Calculated properties

r2SCAN meta-GGA run on Ir6WZr (space group P-6m2, no. 187) finished: unscreened Drude plasma frequency ħω_p = 4.99 eV, minimum Drude plasma frequency over polarization directions = 4.69 eV, solar absorptance of an opaque sample = 41 %, VLT (10 nm film) = 12 %, hyperbolic window width = 0.00 eV, average imaginary part of the interband relative permittivity (800–2500 nm) = 32
r2SCAN meta-GGA run on Pt4Ir2W (space group C2/m, no. 12) finished: unscreened Drude plasma frequency ħω_p = 4.56 eV, minimum Drude plasma frequency over polarization directions = 4.09 eV, plasmonic figure of merit −ε′/ε″ at 633 nm = 0.20, solar absorptance of an opaque sample = 29 %, VLT (10 nm film) = 11 %, hyperbolic window width = 0.00 eV
r2SCAN meta-GGA run on SnIn4Mg3 (space group C2/m, no. 12) finished: unscreened Drude plasma frequency ħω_p = 7.86 eV, minimum Drude plasma frequency over polarization directions = 6.73 eV, lowest plasmon energy = 11.71 eV, plasmonic figure of merit −ε′/ε″ at 633 nm = 1.7, solar absorptance of an opaque sample = 14 %, VLT (10 nm film) = 14 %
r2SCAN meta-GGA run on Mg23Y6Te (space group Fm-3m, no. 225) finished: unscreened Drude plasma frequency ħω_p = 2.33 eV, lowest plasmon energy = 11.61 eV, plasmonic figure of merit −ε′/ε″ at 633 nm = 0.44, solar absorptance of an opaque sample = 32 %, VLT (10 nm film) = 22 %, average imaginary part of the interband relative permittivity (800–2500 nm) = 53
r2SCAN meta-GGA run on AgZr7 (space group Fm-3m, no. 225) finished: unscreened Drude plasma frequency ħω_p = 4.34 eV, lowest plasmon energy = 15.85 eV, plasmonic figure of merit −ε′/ε″ at 633 nm = 0.75, solar absorptance of an opaque sample = 32 %, VLT (10 nm film) = 28 %, average imaginary part of the interband relative permittivity (800–2500 nm) = 54
r2SCAN meta-GGA run on In5Pb3 (space group P4/mmm) finished: unscreened Drude plasma frequency ħω_p = 8.31 eV, minimum Drude plasma frequency over polarization directions = 7.84 eV, lowest plasmon energy = 11.54 eV, plasmonic figure of merit −ε′/ε″ at 633 nm = 1.5, solar absorptance of an opaque sample = 14 %, VLT (10 nm film) = 14 %
r2SCAN meta-GGA run on Ca2Ni3P4 (space group P-4m2) finished: unscreened Drude plasma frequency ħω_p = 4.01 eV, minimum Drude plasma frequency over polarization directions = 3.68 eV, lowest plasmon energy = 17.91 eV, solar absorptance of an opaque sample = 50 %, VLT (10 nm film) = 41 %, hyperbolic window width = 0.00 eV
r2SCAN meta-GGA run on AlRh5Sc4 (space group P4/mmm, no. 123) finished: unscreened Drude plasma frequency ħω_p = 2.69 eV, minimum Drude plasma frequency over polarization directions = 2.53 eV, lowest plasmon energy = 11.38 eV, plasmonic figure of merit −ε′/ε″ at 633 nm = 0.37, solar absorptance of an opaque sample = 42 %, VLT (10 nm film) = 40 %
r2SCAN meta-GGA run on Pd4Li15 (space group I-43d, no. 220) finished: unscreened Drude plasma frequency ħω_p = 3.17 eV, lowest plasmon energy = 6.99 eV, plasmonic figure of merit −ε′/ε″ at 633 nm = 1.7, solar absorptance of an opaque sample = 27 %, VLT (10 nm film) = 51 %, average imaginary part of the interband relative permittivity (800–2500 nm) = 38
r2SCAN meta-GGA run on Sc3YC2Te2 (space group P3m1, no. 156) finished: unscreened Drude plasma frequency ħω_p = 2.31 eV, minimum Drude plasma frequency over polarization directions = 1.15 eV, lowest plasmon energy = 0.72 eV, photon-energy span of the clear window above the plasmon = 0.00 eV, solar absorptance of an opaque sample = 62 %, VLT (10 nm film) = 36 %
r2SCAN meta-GGA run on IrCa6Sr2 (space group Fm-3m, no. 225) finished: unscreened Drude plasma frequency ħω_p = 2.62 eV, lowest plasmon energy = 4.46 eV, photon-energy span of the clear window above the plasmon = 0.00 eV, plasmonic figure of merit −ε′/ε″ at 633 nm = 0.93, solar absorptance of an opaque sample = 34 %, VLT (10 nm film) = 55 %
r2SCAN meta-GGA run on Pd2NiSb2 (space group Ibam, no. 72) finished: unscreened Drude plasma frequency ħω_p = 4.50 eV, minimum Drude plasma frequency over polarization directions = 4.06 eV, lowest plasmon energy = 16.31 eV, plasmonic figure of merit −ε′/ε″ at 633 nm = 0.26, solar absorptance of an opaque sample = 37 %, VLT (10 nm film) = 21 %
r2SCAN meta-GGA run on Sn7Ga2Ba3 (space group P2/m, no. 10) finished: unscreened Drude plasma frequency ħω_p = 3.98 eV, minimum Drude plasma frequency over polarization directions = 1.88 eV, lowest plasmon energy = 11.28 eV, plasmonic figure of merit −ε′/ε″ at 633 nm = 0.24, solar absorptance of an opaque sample = 36 %, VLT (10 nm film) = 22 %
r2SCAN meta-GGA run on Au7Pt5Ba (space group Imm2, no. 44) finished: unscreened Drude plasma frequency ħω_p = 4.08 eV, minimum Drude plasma frequency over polarization directions = 3.76 eV, plasmonic figure of merit −ε′/ε″ at 633 nm = 0.29, solar absorptance of an opaque sample = 39 %, VLT (10 nm film) = 29 %, hyperbolic window width = 0.00 eV
r2SCAN meta-GGA run on AlMnCrW (space group F-43m, no. 216) finished: unscreened Drude plasma frequency ħω_p = 2.88 eV, lowest plasmon energy = 22.46 eV, solar absorptance of an opaque sample = 47 %, VLT (10 nm film) = 13 %, average imaginary part of the interband relative permittivity (800–2500 nm) = 15
r2SCAN meta-GGA run on AlNiY2Si (space group Imm2, no. 44) finished: unscreened Drude plasma frequency ħω_p = 3.43 eV, minimum Drude plasma frequency over polarization directions = 2.04 eV, lowest plasmon energy = 14.62 eV, plasmonic figure of merit −ε′/ε″ at 633 nm = 0.24, solar absorptance of an opaque sample = 43 %, VLT (10 nm film) = 32 %